CaCdO8Tl4 (R3m) was studied in DFT (r2SCAN), where its reflectance (450 nm) equals 18 %, its reflectance (550 nm) equals 19 %, its reflectance (633 nm) equals 20 % and its reflectance (650 nm) equals 20 %.
BaPd2Sb2 (I4/mmm) was studied in r2SCAN+rVV10, where its reflectance (450 nm) equals 42 %, its reflectance (550 nm) equals 49 %, its reflectance (633 nm) equals 47 % and its reflectance (650 nm) equals 47 %.
Within DFT (r2SCAN), CoRhV2 (P4/mmm) is found to have a reflectance (450 nm) of 65 %, a reflectance (550 nm) of 65 %, a reflectance (633 nm) of 65 % and a reflectance (650 nm) of 65 %.
Within DFT (r2SCAN), MgNi3Sn4Sr2 (P-4m2) is found to have a reflectance (450 nm) of 34 %, a reflectance (550 nm) of 44 %, a reflectance (633 nm) of 52 % and a reflectance (650 nm) of 54 %.
Within DFT (r2SCAN), In4IrRh (P4/mmm) is found to have a reflectance (450 nm) of 32 %, a reflectance (550 nm) of 35 %, a reflectance (633 nm) of 41 % and a reflectance (650 nm) of 43 %.
Within DFT (r2SCAN), CoFe4 (C2/m) is found to have a reflectance (450 nm) of 51 %, a reflectance (550 nm) of 53 %, a reflectance (633 nm) of 57 % and a reflectance (650 nm) of 58 %.
Within DFT (r2SCAN), BInNb2 (P63/mmc) is found to have a reflectance (450 nm) of 48 %, a reflectance (550 nm) of 46 %, a reflectance (633 nm) of 46 % and a reflectance (650 nm) of 46 %.
Within DFT (r2SCAN), IrPt4Rh3 (I4/mmm) is found to have a reflectance (450 nm) of 76 %, a reflectance (550 nm) of 78 %, a reflectance (633 nm) of 80 % and a reflectance (650 nm) of 80 %.
Ge2IrLa6 (P-62m) was studied in DFT (r2SCAN), where its reflectance (450 nm) equals 47 %, its reflectance (550 nm) equals 50 %, its reflectance (633 nm) equals 53 % and its reflectance (650 nm) equals 54 %.
Within DFT (r2SCAN), B2Rh5SiY2 (P4/mbm) is found to have a reflectance (450 nm) of 44 %, a reflectance (550 nm) of 47 %, a reflectance (633 nm) of 47 % and a reflectance (650 nm) of 48 %.
NbPt5Zn (P4/mmm) was studied in DFT (r2SCAN), where its reflectance (450 nm) equals 66 %, its reflectance (550 nm) equals 61 %, its reflectance (633 nm) equals 57 % and its reflectance (650 nm) equals 57 %.
Within DFT (r2SCAN), BCo4Y (P6/mmm) is found to have a reflectance (450 nm) of 53 %, a reflectance (550 nm) of 58 %, a reflectance (633 nm) of 62 % and a reflectance (650 nm) of 62 %.
IrTa2V3 (P63/mmc) was studied in DFT (r2SCAN), where its reflectance (450 nm) equals 59 %, its reflectance (550 nm) equals 61 %, its reflectance (633 nm) equals 61 % and its reflectance (650 nm) equals 60 %.
GeMn2Ni (F-43m) was studied in DFT (r2SCAN), where its reflectance (450 nm) equals 49 %, its reflectance (550 nm) equals 45 %, its reflectance (633 nm) equals 44 % and its reflectance (650 nm) equals 44 %.
Within DFT (r2SCAN), RhScZr4 (C2/m) is found to have a reflectance (450 nm) of 55 %, a reflectance (550 nm) of 57 %, a reflectance (633 nm) of 60 % and a reflectance (650 nm) of 60 %.
Within DFT (r2SCAN), Mg2Sc2Zn15 (R-3m) is found to have a reflectance (450 nm) of 66 %, a reflectance (550 nm) of 64 %, a reflectance (633 nm) of 59 % and a reflectance (650 nm) of 59 %.